[DFT-r2SCAN] cubic Ga₃AlSb₄ [P4̄3m, no. 215]: mean static relative permittivity εs = 14.8, mean polar optical phonon energy = 31 meV, mean phonon energy = 20 meV